compound & symmetry & system & method & remark & result \\
\hline
IrCrTa$_2$ & P4/mmm, #123 & - & BLYP & without LO-TO splitting & highest optical phonon frequency at Γ 259 cm⁻¹ \\
Au2Cu3NiBi2 & Amm2 & - & r2SCAN & - & D$_{calc}$ 12.62 g/cm3; ⟨d$_{NN}$⟩ 2.660 Å; length of lattice vector a 4.151 Å; unit-cell parameter b 5.503 Å; c 12.23 Å; mean distance between the bismuth site and the 12 closest atoms 3.091 Å \\
WOsHfSe$_6$ & P1, #1 & point defect V$_{\mathrm{Se}}^{0}$ & HSE06+D3 & - & ΔM$_{tot}$ per vacancy 0.00 μ_B \\
Zr2RuPtSb2 & I-42d & electrons & r2SCAN with spin–orbit coupling & The undoped crystal's own electrons and holes change the coefficient by 10 μV/K or more up to 10¹⁸ per cm³ at 900 K, and the second set's often at heavier doping and lower temperature too. Those values hang on the gap, and on giving electrons and holes the same relaxation time. HSE06 gives these bands a gap of 1.59 eV & largest ratio of power factor to scattering time at 300 K with a thermopower of at least 100 μV/K in magnitude 9.0 ×10¹⁰ W/(m K² s) \\
RhSr$_3$KO$_6$ & R$\bar{3}$c, #167 & - & r2SCAN shifted to the HSE06 gap & - & calculated absorption onset energy minus bandgap 0.07 eV; optical absorption edge at 10 μm⁻¹ (direct transitions only) 1.53 eV; absorption coefficient at 589 nm from direct transitions 7.4 per μm; ideal solar cell efficiency for a 0.5 μm thick absorber with direct absorption only 29.1 % \\
Ti$_2$ZrHfGe$_2$Si$_6$ & C2, #5 & - & rev-vdW-DF2 & - & N(E) within ~0.4 eV of E$_F$ 0.361 states/eV per atom \\
CdH2SBr2 & Cmc21 & - & r2SCAN+rVV10 shifted to the HSE06 gap & - & zero-frequency electronic refractive index 1.94; ε$_∞$ 3.75; n at 589 nm 1.99; birefringence in the long-wavelength limit 0.087; birefringence at 589 nm 0.094; Abbe's number 25 \\
AlBiO$_3$ & R3m, #160 & (11$\bar{2}$0) surface plane, terminated by O over BiAlO, from the bulk band edges & HSE06 & - & surface IP 7.03 eV \\
VMo$_3$Se$_8$ & P$\bar{6}$m2, #187 & - & AM05+SOC & - & N(E) within ~0.4 eV of E$_F$ 0.214 states/eV per atom; largest single-site spin moment (m$_{max}$) 0.798 μ_B; maximum absolute local orbital moment 0.008 μ_B \\
MnMgI$_4$ & R$\bar{3}$m, #166 & - & r2SCAN+U+rVV10 & - & abs(m$_{spin}$) on Mn (SOC) 4.63 μ_B; net spin moment μ$_S$ from a spin-orbit calculation 5.00 μB per formula unit \\
NiBiTeO$_6$ & P$\bar{3}$1c, #163 & (10$\bar{1}$2) surface plane, terminated by 2 O over 2 O and NiTe & r2SCAN & - & filled surface-state position with respect to the VB maximum 0.24 eV; half the trace of the surface stress tensor (tensile positive) 1.3 N/m \\
MgCaGe & P$\bar{6}$2m, #189 & - & r2SCAN & - & elastic shear modulus 45.3 GPa; Young's modulus E 105 GPa; Poisson's ratio ν 0.16; D$_{calc}$ 3.30 g/cm3; hydrostatic bulk modulus 51.4 GPa; universal anisotropy factor A$_U$ 0.01 \\
a-(Ta$_2$O$_5$)$_{0.29}$(Al$_2$O$_3$)$_{0.237}$(HfO$_2$)$_{0.473}$ & - & - & r2SCAN+rVV10 & a learned potential made the glass; this method failed its lab check; its conductivities tend to be low & 100 K thermal conductivity by the Allen-Feldman (AF) method 0.351 W m⁻¹ K⁻¹; 150 K thermal conductivity by the Allen-Feldman (AF) method 0.491 W m⁻¹ K⁻¹; 200 K thermal conductivity by the Allen-Feldman (AF) method 0.598 W m⁻¹ K⁻¹; 250 K thermal conductivity by the Allen-Feldman (AF) method 0.680 W m⁻¹ K⁻¹; 400 K thermal conductivity by the Allen-Feldman (AF) method 0.821 W m⁻¹ K⁻¹; 500 K thermal conductivity by the Allen-Feldman (AF) method 0.868 W m⁻¹ K⁻¹ \\
Al$_2$Co$_3$Nb$_3$ & R32, #155 & - & N12 & - & N(E) within ~0.2 eV of E$_F$ 0.847 states/eV per atom \\
La4Y2O9 & P3m1 & - & PBEsol & - & length of lattice vector a 3.824 Å; c 17.86 Å; D$_{calc}$ 6.441 g/cm3; ⟨d$_{NN}$⟩ 2.340 Å \\
Ra2P & P-3m1 & (01-13) surface & r2SCAN+D4 & - & surface energy 0.31 J/m2 \\
TaWSSe3 & P-3m1 & at 8 GPa & HISS & - & N(E) within ~0.4 eV of E$_F$ 0.266 states/eV per atom \\
CePu3I8 & C2/m & - & r2SCAN+rVV10 & - & E$_{coh}$ per atom 3.64 eV/atom; D$_{calc}$ 6.40 g/cm3 \\
InIr$_2$Ca$_2$ & Immm, #71 & - & PBEsol & - & total magnetic moment per atom 0.00 μB/atom \\
Mg2GeS4 & Pnma & Al on Ge's site & r2SCAN with HSE06 band edges & - & emission linewidth at 300 K for electron capture by the 0 charge state 0.45 eV \\
W on ZnSe(110) & - & - & r2SCAN & - & interface energy E$_{int}$ 2.21 J/m2 \\
Fm$\bar{3}$m ThO$_2$(110)/I$\bar{4}$2d CuInS$_2$(110) junction & - & - & r2SCAN+rVV10 & - & work of separation W$_{sep}$ 1.28 J/m2; shortest interatomic distance across the interface 2.03 Å; interfacial dipole energy -2.80 eV \\
MnSr$_3$As$_3$ & Pnma, #62 & - & r2SCAN+rVV10 & - & volume magnetization μ$_{0M}$ 0.24 T; DOS spin polarization at E$_F$ 100 % \\
Sn$_3$Sb$_8$ & R$\bar{3}$m, #166 & - & r2SCAN+rVV10 & - & optical dielectric constant (real part, 633 nm) -37; ε$_2$ at 633 nm 32 \\
VMn$_2$Te$_5$ & P1, #1 & - & r2SCAN+rVV10 & - & largest atomic magnetic moment 3.95 μ_B; volume magnetization μ$_{0M}$ 0.52 T; magnitude of the spin polarisation P at the Fermi energy 86 %; FM stabilisation energy against the most favourable competing order 20 meV per magnetic atom \\
C$_{30}$H$_{34}$O$_8$ & C2, #5 & - & r2SCAN+rVV10 & - & formation energy relative to the convex hull 206 meV/atom; E$_{coh}$ per atom 4.86 eV/atom; D$_{calc}$ 1.44 g/cm3 \\
BaAlO$_4$B & P$\bar{6}$, #174 & - & the RPA on formation and cohesion (on r2SCAN's orbitals) & - & formation energy in the random phase approximation -3.08 eV/atom; atomisation energy per atom within the random phase approximation (RPA) 6.00 eV/atom \\
ZrSrTeO$_6$ & P312, #149 & - & r2SCAN & - & powder d$_{eff}$ 1.00 pm/V; largest nonlinear optical coefficient d with fundamental and second harmonic polarised in the same direction 1.45 pm/V; Miller's delta 0.071 pm/V \\
Cd$_4$TeSe$_3$ & Pmm2, #25 & - & r2SCAN+rVV10 & - & elastic stiffness C11 75.0 GPa; elastic stiffness C12 32.2 GPa; elastic stiffness C13 45.3 GPa; elastic stiffness C22 74.8 GPa; elastic stiffness C23 45.3 GPa; elastic stiffness C33 60.6 GPa \\
Cd$_3$PbSi$_2$O$_9$ & P2$_1$/c, #14 & - & HSE06 & - & calculated smallest valence-to-conduction band separation at the same k-point 2.33 eV; calculated E$_g$^SOC 2.34 eV \\
C12H16Cl2O2 & P21/c & - & r2SCAN+rVV10 & - & average Bader charge of C 0.18 e; average Bader charge of H 0.06 e; average Bader charge of O -1.17 e; average Bader charge of Cl -0.34 e \\
Zr$_9$S$_2$ & I4$_1$/amd, #141 & (001) surface plane, terminated by a half layer of Zr over 4 S & r2SCAN & - & work function φ 3.67 eV \\